α-Al2O3 in R-3c, C on Al's site next to Si on Al's site by HSE06 (remark: C_Al–Si_Al(-4) can rearrange into a lower defect; C_Al–Si_Al(-4) has rearranged away from the named sites; the host may rearrange around C_Al–Si_Al(-4); C_Al–Si_Al(-4) may not be converged; the host may rearrange around C_Al(-3)) -> binding energy (positive if they attract) (C_Al(-3) + Si_Al(-1) → C_Al–Si_Al(-4)) 2.95 eV